Computed values

With DFT (PBE), we obtain for TaAl [Pm-3m, no. 221] a cell volume (2 atoms) of 33.53 Å³. Calculations on Mg3Ga6As8 [P3m1, no. 156] with r2SCAN meta-GGA yield a cell volume of 383.2 Å³ and a number of formula units Z of 1.